Formula & Symmetry & Method & Remark & Result \\
\hline
monoclinic CuAuCl4 & C2/c, monoclinic & r2SCAN+rVV10 & - & unit cell volume 602.4 Å³; number of atoms in the cell 24 \\
orthorhombic Rb2Se & Pnma, orthorhombic & r²SCAN & - & unit cell volume 468.4 Å³; number of formula units Z 4; volume per atom 39.03 Å³ \\
CdAl8 & I4/mmm & r²SCAN & - & unit cell volume (Z = 2) 300.0 Å³; volume per atom 16.67 Å³ \\
orthorhombic BaSnS3 & Pnma, orthorhombic & HSE06+D3 & - & unit cell volume (20 atoms) 467.8 Å³ \\
Ba2CaH6 & P-3m1 & r²SCAN & - & unit cell volume 145.5 Å³; number of atoms in the cell 9 \\
Ho5Al2Bi2 & Cmce & r2SCAN+rVV10 & - & unit cell volume 981.0 Å³; number of atoms in the cell 36 \\
hexagonal Au2InGa2 & P63/mmc, hexagonal & r²SCAN & - & unit cell volume 201.6 Å³; number of formula units Z 2; volume per atom 20.16 Å³ \\
In2Al2NAs3 & P3m1 & r²SCAN & - & unit cell volume 177.0 Å³; number of atoms in the cell 8 \\
monoclinic SbSO2F5 & Cc, monoclinic & r2SCAN+D4 & - & unit cell volume (36 atoms) 573.8 Å³; volume per atom 15.94 Å³ \\
MgZrN2 & P3m1 & r²SCAN & - & unit cell volume 50.80 Å³; number of atoms in the cell 4 \\
trigonal Hf2N2O & P-3m1, trigonal & SevenNet-0 (machine-learned potential) & - & unit cell volume 59.96 Å³; number of formula units Z 1; volume per atom 11.99 Å³ \\
rhombohedral Mo2SnN & R3m, rhombohedral & PET-OMat-S (machine-learned potential) & - & unit cell volume (hexagonal axes) 179.0 Å³; number of atoms in the cell 12 \\
orthorhombic Mo2SiGe3 & Amm2, orthorhombic & PET-MAD-S 1.6 (machine-learned potential) & - & unit cell volume 174.8 Å³; number of formula units Z 2 \\
Zr12CdTlC6Te4 & Amm2 & r²SCAN & - & unit cell volume (48 atoms) 876.5 Å³; volume per atom 18.26 Å³ \\
monoclinic TiNbCN & C2/m, monoclinic & GGA-PBEsol & - & unit cell volume (Z = 4) 163.6 Å³ \\
hexagonal PrAgPb & P63mc, hexagonal & PET-OMat-S (machine-learned potential) & not the ground state & unit cell volume 163.9 Å³; number of formula units Z 2 \\
tetragonal HgSe & P42/mnm, tetragonal & GGA-PBEsol & - & unit cell volume 243.4 Å³; number of formula units Z 4 \\
cubic LiSrHfBiO6 & F-43m, cubic & GGA-PBEsol & - & unit cell volume (40 atoms) 551.7 Å³; volume per atom 13.79 Å³ \\
tetragonal Ta4WMo & P4/mmm, tetragonal & PET-MAD-S 1.6 (machine-learned potential) & - & unit cell volume 103.7 Å³; number of formula units Z 1 \\
monoclinic Bi2Se3 & C2/m, monoclinic & r2SCAN+D3(BJ)-ATM+SOC & - & unit cell volume 290.3 Å³; number of formula units Z 2; volume per atom 29.03 Å³ \\
tetragonal YMnTe3 & P4/nmm, tetragonal & r2SCAN+rVV10 & - & unit cell volume 286.3 Å³; number of atoms in the cell 10 \\
orthorhombic MgSb2S4 & Pnma, orthorhombic & r²SCAN & - & unit cell volume (28 atoms) 656.3 Å³ \\
monoclinic SrAs2 & P21/m, monoclinic & GGA-PBEsol & - & unit cell volume 149.0 Å³; number of atoms in the cell 6 \\
orthorhombic Ag3Sb & Pmmn, orthorhombic & r²SCAN & - & unit cell volume 155.7 Å³; number of atoms in the cell 8 \\